Calculated properties

| Formula | Space group | System | Functional | Formation energy [eV] | observed |
|---|---|---|---|---|---|
| rhombohedral CdAlSbSe | R3m, no. 160 | neutral selenium monovacancy, at the Se-rich extreme | r2SCAN+rVV10 | 3.37 | - |
| SrZn2InGa | I4mm | neutral Zn vacancy, 25-atom cell, from the pure elements | GGA-PBEsol | 0.86 | - |
| Bi-II | - | neutral bismuth vacancy, at the Bi-rich extreme | r2SCAN+rVV10 | 0.70 | Bi (rhombohedral, R-3m): vacancy formation energy 0.35 eV |
| CuIn2PSe2 | I-4m2 | neutral P vacancy, P-rich | r2SCAN+rVV10 | 2.02 | - |